Simulation summary

| Compound | Symmetry | System | Functional | Adsorption energy of H in the RPA [eV] | Adsorption energy of N in the RPA [eV] | Adsorption energy of H less that of N in the RPA [eV] |
|---|---|---|---|---|---|---|
| NbSi | Cmcm | (111) surface, sites: 1 | RPA, on RPBE's structures | 0.09 | -0.24 | 0.33 |